First-principles data

According to CHGNet 0.3.0 (machine-learned potential), Ni₃Rb₂S₄ [Fmmm, #69] has a volume of the unit cell of 833.8 Å³, a number of atoms in the cell of 36 and a volume per atom of 23.16 Å³. According to DFT-LDA, CNi₃Zn [Pm3̄m, #221] has a volume of the unit cell (5 atoms) of 50.10 Å³ and a volume per atom of 10.02 Å³. At the GGA-PBE level, C54 TiSi2 [Fddd] shows a volume of the unit cell of 339.9 Å³ and a number of atoms in the cell of 24. At the r²SCAN level, Cd3Zn2S5 [Imm2] shows a volume of the unit cell of 457.6 Å³ and a number of formula units Z of 2. According to r2SCAN+rVV10, BiCu2O4 [I41/a] has a volume of the unit cell (28 atoms) of 320.6 Å³. At the HSE level, sodium magnesium fluoride (NaMgF₃) [Pm3̄m, #221] shows a volume of the unit cell (Z = 1) of 59.65 Å³. According to optB88-vdW, MgSn5 [P-62m] has a volume of the unit cell (Z = 1) of 172.9 Å³. According to PET-MAD-S 1.6 (machine-learned potential), AlAsGaN [P3m1, #156] has a volume of the unit cell (4 atoms) of 64.25 Å³. At the PET-OMat-S (machine-learned potential) level, CrGe₂ [P6₂22, #180] shows a volume of the unit cell of 127.2 Å³ and a number of formula units Z of 3. According to r2SCAN+D3(BJ), BSeF [Amm2] has a volume of the unit cell of 117.3 Å³ and a number of formula units Z of 2. At the r2SCAN+rVV10 level, InNbO₃ [R3̄, #148] shows a volume of the unit cell (hexagonal axes) of 504.2 Å³ and a number of atoms in the cell of 30. According to r²SCAN, MnS₄SrY [P1̄, #2] has a volume of the unit cell (Z = 2) of 327.5 Å³. At the r²SCAN level, Au₃Y [Fm3̄m, #225] shows a volume of the unit cell (16 atoms) of 321.0 Å³. At the DFT-LDA level, HgLaOSb [P4/nmm, #129] shows a volume of the unit cell of 175.2 Å³ and a number of formula units Z of 2. At the r²SCAN level, Fe₃GaSb₂ [P6/mmm, #191] shows a volume of the unit cell of 106.0 Å³ and a number of formula units Z of 1. According to GGA-PBEsol, Ag₂Se₂SiTe₂Zn [C2, #5] has a volume of the unit cell (Z = 2) of 417.9 Å³. According to r²SCAN, Er2Fe17C3 [R-3m] has a volume of the unit cell (hexagonal axes, 66 atoms) of 815.8 Å³. At the PBE+D3(BJ) level, Se₈VW₃ [P3m1, #156] shows a volume of the unit cell of 237.4 Å³ and a number of formula units Z of 1. According to r²SCAN, RuSiU [Pnma, #62] has a volume of the unit cell of 212.0 Å³ and a number of formula units Z of 4. At the r2SCAN+rVV10 level, CsTaTe3 [P63/mmc] shows a volume of the unit cell (Z = 2) of 356.0 Å³. According to RPBE, CdHgSe₂ [P3m1, #156] has a volume of the unit cell of 123.6 Å³, a number of formula units Z of 1 and a volume per atom of 30.91 Å³. At the GGA-PBE level, sodium bismuth fluoride (NaBiF₄) [R3̄m, #166] shows a volume of the unit cell (hexagonal axes) of 284.2 Å³, a number of atoms in the cell of 18 and a volume per atom of 15.79 Å³. According to r²SCAN, Cu₃Pt [Pm3̄m, #221] has a volume of the unit cell of 50.00 Å³ and a number of formula units Z of 1. According to r2SCAN0, epsilon-Cu₃Sn [Cmcm, #63] has a volume of the unit cell of 1122 Å³ and a number of atoms in the cell of 80.